First-principles data

According to PBEsol+DMFT, ZrFeOs2B2 (Cmmm) has an electronic specific heat coefficient of 22.908 mJ/(mol K²).
According to PBEsol+DMFT, karelianite (O3V2) ((11-20) in-plane biaxial strain of +0.5%) has an electronic specific heat coefficient of 77.10 mJ/(mol K²).